We ran r²SCAN+U on MgCrV(PO4)2(OH)2 (space group P-1) and found that its energy above hull is 0.0 meV/atom and its density is 3.33 g/cm³.
When monoclinic IrSiS (space group P2$_{1}$, monoclinic) is calculated with DFT-r2SCAN, the energy above hull is 41 meV/atom, the cohesive energy is 5.59 eV/atom, the density is 8.84 g/cm³ and the formation energy with spin-orbit coupling is -0.666 eV/atom.
When monoclinic BaPO$_{3}$F (space group P2$_{1}$/c, monoclinic) is calculated with DFT-r2SCAN, the energy above hull is 0.0 meV/atom, the cohesive energy is 5.59 eV/atom and the density is 4.34 g/cm³.
We ran r²SCAN+rVV10 on monoclinic FrRbO$_{2}$ (space group C2/c, monoclinic) and found that its energy above hull is 23 meV/atom, its density is 5.74 g/cm³ and its formation energy with spin-orbit coupling is -1.137 eV/atom.
When tetragonal Ba$_{6}$Zn$_{6}$HfS$_{14}$ (space group I4/mcm, tetragonal) is calculated with DFT-r2SCAN, the energy above hull is 3 meV/atom, the cohesive energy is 4.29 eV/atom, the density is 4.62 g/cm³ and the formation energy with spin-orbit coupling is -1.743 eV/atom.
We ran r²SCAN+U on triclinic KMoF$_{4}$ (space group P-1, triclinic) and found that its energy above hull is 15 meV/atom and its density is 3.59 g/cm³.
When C17H16O2 (space group P-1) is calculated with r²SCAN+rVV10, the energy above hull is 162 meV/atom, the cohesive energy is 5.11 eV/atom and the density is 1.35 g/cm³.
When rhombohedral MnTi$_{2}$(PO$_{4}$)$_{3}$ (space group R-3c, rhombohedral) is calculated with r²SCAN+U, the energy above hull is 1 meV/atom and the density is 3.22 g/cm³.
When Tl3Y(PO4)2 (space group P-3m1) is calculated with DFT-r2SCAN, the energy above hull is 48 meV/atom, the cohesive energy is 5.17 eV/atom, the density is 6.54 g/cm³ and the formation energy with spin-orbit coupling is -2.287 eV/atom.
We ran r²SCAN+U on monoclinic SnMo$_{5}$O$_{8}$ (space group P2$_{1}$/c, monoclinic) and found that its energy above hull is 259 meV/atom, its density is 6.57 g/cm³ and its formation energy with spin-orbit coupling is -1.563 eV/atom.
We ran r²SCAN+rVV10 on monoclinic C$_{6}$H$_{8}$N$_{2}$O$_{4}$ (space group P2$_{1}$/c, monoclinic) and found that its energy above hull is 242 meV/atom, its cohesive energy is 4.74 eV/atom and its density is 1.54 g/cm³.
When monoclinic K$_{2}$TlLaF$_{8}$ (space group P2/m, monoclinic) is calculated with DFT-r2SCAN, the energy above hull is 47 meV/atom, the cohesive energy is 4.41 eV/atom, the density is 4.92 g/cm³ and the formation energy with spin-orbit coupling is -3.174 eV/atom.